Calculated properties

According to DFT-r2SCAN, Ni3 Sb1 (Pm-3m) has a unit-cell volume (4 atoms) of 50.32 Å³ and a volume per atom of 12.58 Å³. At the DFT-PBEsol level, In4 P1 (P-3m1) shows a unit-cell volume (Z = 1) of 121.3 Å³ and a volume per atom of 24.26 Å³. At the DFT-PBE level, Ni1 Pd1 Si2 (Pmn2<sub>1</sub>) shows a unit-cell volume of 109.7 Å³ and a number of atoms in the cell of 8. At the SevenNet-0+D3(BJ) (machine-learned potential) level, cubic SrHfO3 (Pm-3m) shows a unit-cell volume of 69.94 Å³ and a number of formula units Z of 1. According to PBEsol+D3(BJ), B1 Cu2 Ga1 Se4 (I-4) has a unit-cell volume of 296.5 Å³ and a number of atoms in the cell of 16. According to rev-vdW-DF2, C1 Si1 (P6<sub>3</sub>/mmc) has a unit-cell volume (Z = 2) of 58.21 Å³. At the DFT-PBEsol level, Al2 Lu1 O6 Y1 (I-42m) shows a unit-cell volume of 198.0 Å³ and a number of formula units Z of 2. At the vdW-DF-cx level, Ge1 O8 Si3 (Pmmm) shows a unit-cell volume of 100.6 Å³ and a number of formula units Z of 1. According to rev-vdW-DF2, Bi1 I1 (Pm-3m) has a unit-cell volume of 64.70 Å³ and a number of formula units Z of 1. According to DFT-PBEsol, A15 Nb<sub>3</sub>Pb has a unit-cell volume of 149.2 Å³ and a number of atoms in the cell of 8. At the DFT-PBEsol level, FeAu4 (I4/mmm) shows a unit-cell volume (10 atoms) of 160.0 Å³. At the DFT-PBEsol level, Al3Ga5N8 (I-4m2) shows a unit-cell volume of 353.2 Å³ and a number of formula units Z of 2. According to SG4, Ga2 Ru1 Sc3 Zn3 (P-62m) has a unit-cell volume of 152.8 Å³ and a number of formula units Z of 1. At the RPBE level, Ga1 Mg3 N1 (Pm-3m) shows a unit-cell volume of 81.98 Å³ and a number of atoms in the cell of 5. At the r2SCAN+rVV10 level, CdSn3O4 (P4mm) shows a unit-cell volume (Z = 1) of 137.7 Å³. According to MACE-MPA-0 (machine-learned potential), Ba1 Cs1 Rb1 S4 Th1 (P2/m) has a unit-cell volume of 270.1 Å³ and a number of formula units Z of 1.